{"compound": "Be₂PN₃", "space_group": "Cmc2₁, No. 36", "system": "O at the N position (ON), 8b (0.16, 0.17, 0.38)", "method": "DD-RSH-CAM", "trap level Et − Ev (1-/1+) [eV]": 5.47, "trap depth Ec − Et (1-/1+) [eV]": 1.85}
{"compound": "Ca2MgAs2", "space_group": "Cmc21", "system": "La on Ca's site, site 4a at 0 0.2 0.34", "method": "HSE06", "trap level Et − Ev (0/1+) [eV]": 1.87, "trap depth Ec − Et (0/1+) [eV]": 0.02}